We ran rev-vdW-DF2 on InSe [P-1] and found that its unit cell volume is 106.7 Å³ and its number of formula units Z is 2.
We ran SevenNet-0 (machine-learned potential) on VW4Ge3 [I4/mcm] and found that its unit cell volume is 481.8 Å³ and its number of formula units Z is 4.
We ran r²SCAN+rVV10 on F5H4K [Cmcm] and found that its unit cell volume is 493.6 Å³ and its number of atoms in the cell is 40.
We ran r2SCAN on CuO5PdSr2 [Cmc21] and found that its unit cell volume (36 atoms) is 469.4 Å³.
We ran r2SCAN on N12Re5TaTi2 [Amm2] and found that its unit cell volume is 430.8 Å³ and its number of formula units Z is 2.
We ran r²SCAN+rVV10 on CsGeScSe3 [P21/m] and found that its unit cell volume is 357.0 Å³ and its number of atoms in the cell is 12.
When Ge4La3Pd4 [Immm] is calculated with PBEsol, the unit cell volume (Z = 2) is 455.0 Å³ and the volume per atom is 20.68 Å³.
When hcp yttrium [P63/mmc] is calculated with MEAM (force field), the unit cell volume is 66.35 Å³ and the number of atoms in the cell is 2.
When cubic KCdF3 [Pm-3m] is calculated with PBEsol, the unit cell volume is 85.01 Å³ and the number of atoms in the cell is 5.
We ran PBE on Y2O2Se [P-3m1] and found that its unit cell volume (5 atoms) is 87.51 Å³.
When Ba7Br2O15Ru4 [R-3m] is calculated with r2SCAN, the unit cell volume (hexagonal axes, Z = 3) is 1551 Å³.
We ran PBEsol on ordered CdSe0.5Te0.5 [R-3m] and found that its unit cell volume (hexagonal axes) is 590.0 Å³, its number of atoms in the cell is 24 and its volume per atom is 24.58 Å³.
We ran r2SCAN on ordered Mg0.25Cd0.25Hg0.5Te [R3m] and found that its unit cell volume (hexagonal axes, 24 atoms) is 840.2 Å³ and its volume per atom is 35.01 Å³.
We ran r²SCAN+rVV10 on RuB2-type osmium diboride and found that its unit cell volume (6 atoms) is 54.60 Å³.
We ran PBEsol on Nb4Mo3Ir2 [P-3m1] and found that its unit cell volume is 143.6 Å³, its number of formula units Z is 1 and its volume per atom is 15.96 Å³.
We ran PBEsol on ordered Cs0.5Rb0.5ZnP [P-3m1] and found that its unit cell volume is 157.7 Å³ and its number of atoms in the cell is 6.